crystal; symmetry; functional; result
CdHgSe2; P-4m2; DFT (PBE); "cell volume V 120.9 Å³; number of formula units Z 1"
Y4HfZrN6; C2/m, #12; SCAN+rVV10; "unit cell volume 321.2 Å³; number of formula units Z 2"